Ge4 S1 Se1 Te2 (No. 160); r2SCAN; conventional cell volume (hexagonal axes): 602.4 Å³; number of formula units Z: 3; volume per atom: 25.10 Å³
Al3 Ga1 N2 P2 (No. 6); PBE; conventional cell volume: 121.7 Å³; number of formula units Z: 1